R-3m NiBr2(0001) on Fm-3m PbS(111)
functional: r2SCAN+rVV10
work of separation: 0.18 J/m²
shortest distance across: 3.47 Å
interface dipole: 0.80 eV

monoclinic Eu1 Na1 O8 S2 (P21/m)
functional: DFT-r2SCAN
other spins edge below the valence band top: 0.07 eV
other spins edge above the conduction band bottom: 3.98 eV

monoclinic As1 P1 Sn1 Zn1 (Cc)
functional: DFT-r2SCAN
shear modulus: 39.5 GPa
Young's modulus: 99.2 GPa
Poisson ratio: 0.26
density: 5.04 g/cm³
hydrostatic bulk modulus: 67.7 GPa
universal anisotropy index: 0.55

Hf1 S2 Se2 Zr1, Bi_Se (site 1 of 4) in a sheet, 1 of 12 replaced
functional: DFT-PBEsol
work function: 5.27 eV

ZnIn2Te2Se2 (P1)
functional: r2SCAN and r2SCAN+rVV10
static dielectric constant: 11.1

rhombohedral As1 Si1 Te3 (R-3), V_As, in the growth regime where the defect forms most readily
functional: r2SCAN+rVV10 with HSE06 band edges
remark: From another starting structure this defect rearranged the whole cell, so a lower form exists, its energies are upper limits, and its levels may be wrong
formation energy with Fermi level at valence band top (charge 0): 1.38 eV
formation energy with Fermi level at valence band top (charge -1): 1.38 eV
formation energy with Fermi level at valence band top (charge -2): 1.40 eV
formation energy with Fermi level at valence band top (charge -3): 1.45 eV

SnGeO4 (Pmmm), (001) surface, 9.8 Å film
functional: optB86b-vdW
surface electron affinity: 5.81 eV

monoclinic Cu2 Pd2 Sn1 (C2/m)
functional: rev-vdW-DF2
remark: doubtful: it includes the strain energy of another functional's geometry
formation energy: -0.25 eV/atom

tetragonal Ag1 Cu1 Ti1 (I4mm), constrained to the ZrAgCu lattice
functional: DFT-PBEsol
density of states within about 0.2 eV of the Fermi level: 0.637 states/eV per atom
mean Fermi velocity: 2.445 10⁵ m/s
spin polarisation near the Fermi level: 15.78 %
largest spin moment on one atom: 0.374 μB
Drude plasma energy (mean over directions): 2.754 eV
Drude plasma energy (in the basal plane): 2.976 eV

cubic AgI(110) covered by tetragonal CuInTe2(110)
functional: DFT-HSE06
remark: not checked against measurements
valence offset (film less substrate): 0.87 eV
conduction offset (film less substrate): -0.57 eV

cubic Co2 Ga1 Ta1 (Fm-3m), (001)-plane biaxial strain: -3.6%
functional: PBEsol+SOC
density of states within about 0.2 eV of the Fermi level: 0.730 states/eV per atom
largest spin moment on one atom: 0.635 μB
largest orbital moment on one atom, in size: 0.034 μB

CdCr2SeS3 (Imm2)
functional: DFT-r2SCAN
density: 4.61 g/cm³
energy above competing phases: 8 meV/atom
cohesive energy: 3.74 eV/atom

trigonal C1 Hf2 N4 (P-3m1)
functional: SCAN+rVV10
hole mass (harmonic mean over directions): 1.329 m_e

hexagonal LaGa2(10-11)/hexagonal BaAgP(10-12) contact
functional: r2SCAN+rVV10 with HSE06 band edges
remark: this method failed a lab check: a barrier's change between two metals on one substrate
electron barrier: 0.34 eV
hole barrier: 0.39 eV

orthorhombic H4 K1 Li1 N2 (Pnma)
functional: r2SCAN+rVV10
quadrupole coupling size (Li): 0.047 MHz
highest NQR line (Li): 0.024 MHz

In3AlSb4 (I-42m), Er on In's site, site 2a at 0 0 0, in the growth that favours it most
functional: r2SCAN+rVV10 with HSE06 band edges
formation energy with Fermi level at valence band top (charge 0): 1.61 eV
formation energy with Fermi level at valence band top (charge -1): 3.26 eV

Li8N2Se (I41md), Si on N's site
functional: r2SCAN with HSE06 band edges
remark: further charges may be stable
transition level above valence band (+3/0): 1.44 eV
transition level below conduction band (+3/0): 1.56 eV
transition level above valence band (0/-1): 2.25 eV
transition level below conduction band (0/-1): 0.75 eV

1T-NbTe2
functional: HISS
density of states within about 0.4 eV of the Fermi level: 0.487 states/eV per atom

orthorhombic Nb1 Rb1 S3 (Cmc21)
functional: PBEsol+DMFT
largest lasting moment of a d shell in the paramagnet: 0.036 μB
largest instantaneous moment of a d shell: 1.643 μB

orthorhombic Nb2 Si1 Zr1 (Cmcm)
functional: DFT-r2SCAN
colour CIELAB (L*): 79
colour CIELAB (a*): -2
colour CIELAB (b*): 7
colour CIELAB (C*): 7

SrNiPdAs2 (I-4m2)
functional: DFT-r2SCAN
states at the Fermi level per eV per atom of its element (Sr 4d): 0.28
states at the Fermi level per eV per atom of its element (Ni 3d): 0.77
states at the Fermi level per eV per atom of its element (Pd 4d): 0.30
states at the Fermi level per eV per atom of its element (As 4s): 0.038
states at the Fermi level per eV per atom of its element (As 4p): 0.34

orthorhombic Cl5 Cs2 O1 Rh1 (Cmcm)
functional: r2SCAN+rVV10 shifted to the HSE06 gap
refractive index at long wavelengths: 1.97
electronic permittivity: 3.87
refractive index at 589 nm: 2.09
birefringence at long wavelengths: 0.074
birefringence at 589 nm: 0.140
onset of direct absorption at 1 per μm: 2.75 eV

bromargyrite (AgBr)
functional: r2SCAN shifted to the HSE06 gap
refractive index at long wavelengths: 2.24
electronic permittivity: 5.01
refractive index at 589 nm: 2.34
onset of direct absorption at 1 per μm: 3.78 eV
calculated onset above band gap: 1.75 eV
onset of direct absorption at 10 per μm: 3.88 eV
experiment: refractive index = 2.2318 (at 671 nm, 299 K), electronic permittivity = 4.6 (table mostly at 300 K)

monoclinic Ca1 Mg1 Zn11 (C2/m)
functional: DFT-r2SCAN
colour CIELAB (L*): 90
colour CIELAB (a*): -1
colour CIELAB (b*): 1
colour CIELAB (C*): 1